Computed values

| formula | symmetry | case | functional | remark | result |
|---|---|---|---|---|---|
| monoclinic ZnMg₃O₄ | Cm, No. 8 | at 600 K | DFT (r2SCAN) | - | size of cubic forces relative to harmonic forces in per cent for classical thermal motion 26; Γ_4ph as a percentage of Γ_total for heat-carrying phonons 11; 100 × κC/(κP + κC) 3 |
| Fe6GaSi | P4/mmm | - | DFT (r2SCAN) | - | shortest Fe–Fe bond length 2.53 Å; Fe–Si nearest-neighbor distance 2.53 Å; Fe–Ga nearest-neighbor distance 2.55 Å |
| a-Si₄₂.₈₆N₅₇.₁₄ | - | interstitial Zn atom, mean over sites | hybrid DFT (HSE06) | this method failed its lab check in oxides; a learned potential made the glass | (+2/+1) charge transition level above the VBM 2.19 eV; (+2/+1) charge transition level below the CBM 2.02 eV; (+1/0) charge transition level above the VBM 2.11 eV; (+1/0) charge transition level below the CBM 2.10 eV; (+2/0) charge transition level above the VBM 2.15 eV; (+2/0) charge transition level below the CBM 2.06 eV |
| C14H12Cl2N2O | P-1 | - | r2SCAN+rVV10 | - | single-crystal elastic constant C44 6.8 GPa; single-crystal elastic constant C55 3.3 GPa; single-crystal elastic constant C66 6.4 GPa; single-crystal elastic constant C14 0.5 GPa; single-crystal elastic constant C15 -1.4 GPa; single-crystal elastic constant C16 -1.0 GPa |
| Tl2NpI2Cl4 | C2/m | - | r2SCAN+rVV10 shifted to the HSE06 gap | - | index of refraction along b at a wavelength of 589 nm 2.12; refractive index at 589 nm in a direction 18° from the a axis 2.15; n(589 nm) at 48° from c 2.17 |
| amorphous 60.1SnO₂-30.6SiO₂-9.3In₂O₃ (mol%) | - | - | r2SCAN+rVV10 | a learned potential made the glass | electronic contribution to the dielectric constant 3.64; relative permittivity εr (static) 12.4 |
| tetragonal NiSrSi₃ | I4mm, No. 107 | - | DFT (r2SCAN) | - | Re(ε) at 633 nm 3.5; imaginary part of the dielectric function at 633 nm 15 |
| a-Al₅₀N₅₀ | - | P on the Al site, mean over sites | DFT (r2SCAN) | the same calculation in HSE06 failed its lab check in oxides; a learned potential made the glass | (+2/+1) charge transition level above the VBM 1.44 eV; (+1/0) charge transition level above the VBM 0.82 eV; (0/-1) charge transition level above the VBM 2.46 eV; (+2/0) charge transition level above the VBM 1.13 eV |
| monoclinic PdIrHf₂ | C2/m, No. 12 | - | DFT (r2SCAN) | metallic, and in good metals electrons carry most of the heat | B/G 4.07; longitudinal sound velocity vL 3.84 km s⁻¹; transverse elastic wave velocity vt 1.65 km s⁻¹; mean sound velocity vm 1.86 km s⁻¹; T_Debye 211 K; glass limit of κ_lat 0.57 W/m·K |
| a-ZrO₂ covered by crystalline Cu₃Ni | - | - | DFT (r2SCAN) | a learned potential made the glass; this method failed its lab check | effective work function (EWF) 4.480 eV |
| cubic PtMoVTi | F-43m, No. 216 | - | DFT (r2SCAN) | - | m(V) 1.14 μB; m(Mo) -0.31 μB; m(Pt) 0.15 μB |
| Ag | - | diffusion of interstitial H | DFT (r2SCAN) | - | 3D migration energy barrier Em 0.16 eV |
| triclinic WHfO₅ | P-1, No. 2 | - | r2SCAN+rVV10 | - | volumetric mass density 8.20 g/cm³; E_hull (compound itself excluded from the hull) 24 meV/atom; cohesive energy (E_coh) 7.15 eV atom⁻¹ |
| monoclinic Mo₃S₄Se₂ | Cm, No. 8 | - | rev-vdW-DF2 | doubtful | me* 0.63 m_0 |
| trigonal In₂Pd₂AgNi | P3m1, No. 156 | -2% biaxial strain in the (11-20) plane | PET-MAD-S 1.6 (machine-learned potential) | - | energy difference ΔE with respect to the unstrained lattice 8.800 meV/atom; ⟨σ∥⟩ (tension positive) -4.554 GPa |
| rhombohedral AgCsBr₂ | R-3m, No. 166 | - | DFT (r2SCAN) | - | static dielectric constant 8.8 |